Simulation summary

| crystal | space group | method | result |
|---|---|---|---|
| In3GaSe4 | I-42m | PET-OMat-S (machine-learned potential) | cell volume (16 atoms) 446.6 Å³ |
| In | P6₃/mmc | PBEsol | cell volume (4 atoms) 102.1 Å³; volume per atom 25.52 Å³ |
| Ba2AlNi3Ge4 | C222 | PBEsol | cell volume 394.5 Å³; number of atoms in the cell 20 |
| MgMn₂P₄Rh₂ | P2₁/c | r2SCAN | cell volume 1004 Å³; number of atoms in the cell 72 |
| CdPbS₂ | P4/mmm | LDA | cell volume 88.68 Å³; number of formula units Z 1 |
| SnO | Cmcm | r2SCAN+rVV10 | cell volume 144.2 Å³; number of atoms in the cell 8; volume per atom 18.03 Å³ |
| La2FeIrO6 | P21/c | r2SCAN+U | cell volume 249.2 Å³; number of atoms in the cell 20 |
| C₂Mo₂Ta | R-3m | r2SCAN+rVV10 | cell volume (hexagonal axes, Z = 3) 178.3 Å³; volume per atom 11.88 Å³ |
| CuSiP2 | I-42d | HSE03 | cell volume (Z = 4) 286.6 Å³ |
| KSr2BiF8 | I4/mmm | r2SCAN | cell volume 389.8 Å³; number of atoms in the cell 24; volume per atom 16.24 Å³ |
| Al₂As₃B | Imm2 | LDA | cell volume (12 atoms) 228.9 Å³; volume per atom 19.08 Å³ |
| Se | P3121 | LDA | cell volume 68.36 Å³; number of atoms in the cell 3 |
| Pd2CuAg6 | C2/m | r2SCAN | cell volume 289.3 Å³; number of atoms in the cell 18; volume per atom 16.07 Å³ |
| Cu₂S₃ | R-3m | HSE06+D3(BJ) | cell volume (hexagonal axes, 15 atoms) 209.9 Å³; volume per atom 14.00 Å³ |
| BaCoMnP₂ | I-4m2 | PET-OMat-S (machine-learned potential) | cell volume 184.2 Å³; number of atoms in the cell 10; volume per atom 18.42 Å³ |
| In2O3 | R3m | PET-OMat-S+D3(BJ) (machine-learned potential) | cell volume (hexagonal axes) 205.8 Å³; number of atoms in the cell 15 |